Nb$_5$W (space group Cmmm, orthorhombic); r2SCAN-L; unit cell volume (12 atoms) 212.7 Å³
V$_3$Si (space group Pm$\bar{3}$m, cubic); GGA-PBEsol; unit cell volume (Z = 1) 51.03 Å³; volume per atom 12.76 Å³